At the PBEsol level, rhombohedral Y<sub>3</sub>SbO<sub>6</sub> (space group R-3) shows a cell volume (hexagonal axes) of 896.1 Å³, a number of formula units Z of 6 and a volume per atom of 14.93 Å³.

At the PBE0 level, B20 manganese monosilicide (space group P2<sub>1</sub>3) shows a cell volume of 105.1 Å³ and a number of atoms in the cell of 8.

According to HSE06, Sm3Fe4ThO12 (space group P1) has a unit cell volume (Z = 1) of 237.4 Å³.

According to PBE, tetragonal LiPt<sub>2</sub>Bi<sub>3</sub> (space group P-4m2) has a unit cell volume of 149.1 Å³, a number of formula units Z of 1 and a volume per atom of 24.85 Å³.

At the LDA level, B3P2As (space group P3m1) shows a unit cell volume of 71.64 Å³ and a number of atoms in the cell of 6.

At the PET-MAD-S 1.6+D3(BJ) (machine-learned potential) level, SnF4 (space group I4/mmm) shows a unit-cell volume of 129.9 Å³ and a number of atoms in the cell of 10.

At the r2SCAN level, NbTc2Al (space group Fm-3m) shows a cell volume of 240.2 Å³, a number of formula units Z of 4 and a volume per atom of 15.01 Å³.

At the PET-OMat-S+D3(BJ) (machine-learned potential) level, Al3NPAs (space group P3m1) shows a volume of the unit cell of 104.2 Å³ and a number of atoms in the cell of 6.

According to SG4, rhombohedral Sr<sub>2</sub>Ir<sub>3</sub>Ag (space group R-3m) has a unit cell volume (hexagonal axes) of 348.0 Å³ and a number of atoms in the cell of 18.

According to optB86b-vdW, Nb7Mo (space group I4/mmm) has a unit cell volume of 282.0 Å³ and a number of atoms in the cell of 16.

According to r2SCAN+rVV10, tetragonal Sn<sub>4</sub>O(PO<sub>4</sub>)<sub>2</sub> (space group I-42d) has a volume of the conventional unit cell of 1051 Å³ and a number of formula units Z of 4.

According to r2SCAN+rVV10, tetragonal Zn<sub>2</sub>OTe (space group P4<sub>1</sub>2<sub>1</sub>2) has a unit cell volume of 302.2 Å³, a number of formula units Z of 4 and a volume per atom of 18.89 Å³.

According to r2SCAN+U, MgNiRhO4 (space group Imma) has a conventional cell volume of 300.7 Å³ and a number of atoms in the cell of 28.

According to HSE06, orthorhombic Zn<sub>2</sub>(NH<sub>2</sub>)F<sub>3</sub> (space group Pmmn) has a unit-cell volume (Z = 2) of 187.5 Å³.

At the Stillinger-Weber (force field) level, trigonal Cd<sub>2</sub>ZnSe<sub>2</sub>Te (space group P3m1) shows a conventional cell volume (6 atoms) of 167.6 Å³.

At the PBE level, RuV3O6 (space group R3m) shows a conventional cell volume (hexagonal axes, 30 atoms) of 613.9 Å³.

According to PBE+D3(BJ), rhombohedral indium monosulfide (space group R3m) has a volume of the unit cell (hexagonal axes, 12 atoms) of 315.4 Å³.

At the PBEsol level, tetragonal In<sub>2</sub>AlSb<sub>3</sub> (space group I-4m2) shows a unit cell volume of 393.0 Å³ and a number of formula units Z of 2.

At the rev-vdW-DF2 level, trigonal PbGeS<sub>3</sub> (space group P-31m) shows a cell volume V (10 atoms) of 242.2 Å³ and a volume per atom of 24.22 Å³.

At the r2SCAN level, V4Pd5 (space group I4/mmm) shows a cell volume V (18 atoms) of 260.3 Å³ and a volume per atom of 14.46 Å³.

At the rev-vdW-DF2 level, GaAl2Ge (space group R3m) shows a cell volume V (hexagonal axes) of 232.1 Å³ and a number of atoms in the cell of 12.

According to r2SCAN, orthorhombic K<sub>2</sub>NaI<sub>2</sub>Br (space group Immm) has a unit cell volume (12 atoms) of 463.1 Å³.

At the r2SCAN level, Ca2MgSe3 (space group Immm) shows a unit-cell volume (Z = 2) of 292.0 Å³.

According to r2SCAN+U, monoclinic PbIn<sub>2</sub>NpCl<sub>8</sub> (space group P2/m) has a volume of the conventional unit cell of 413.3 Å³ and a number of atoms in the cell of 12.

At the PBEsol level, BaTl2 (space group P63/mmc) shows a conventional cell volume of 197.8 Å³, a number of atoms in the cell of 6 and a volume per atom of 32.96 Å³.

At the r2SCAN+D3(BJ) level, rhombohedral TlGaSeTe (space group R3m) shows a volume of the unit cell (hexagonal axes) of 731.7 Å³, a number of formula units Z of 6 and a volume per atom of 30.49 Å³.

According to PBE+D3(BJ), Al6Ga2Te2Se3S3 (space group P3m1) has a volume of the conventional unit cell of 394.6 Å³, a number of atoms in the cell of 16 and a volume per atom of 24.67 Å³.

At the PBEsol level, monoclinic CsNaZnO<sub>2</sub> (space group C2/c) shows a unit-cell volume (Z = 4) of 327.4 Å³.

According to PET-OMat-S (machine-learned potential), VCr2O6 (space group P42/mnm) has a unit cell volume of 183.6 Å³, a number of atoms in the cell of 18 and a volume per atom of 10.20 Å³.

According to PET-OMat-S+D3(BJ) (machine-learned potential), tetragonal lanthanum sulfide bromide (space group P4/nmm) has a volume of the conventional unit cell of 151.6 Å³, a number of atoms in the cell of 6 and a volume per atom of 25.26 Å³.

According to r2SCAN+U, Sr5LaFeO8 (space group I4mm) has a unit cell volume of 472.8 Å³ and a number of atoms in the cell of 30.

According to BEEF-vdW, PdSn (space group Cmcm) has a conventional cell volume (Z = 4) of 160.5 Å³ and a volume per atom of 20.07 Å³.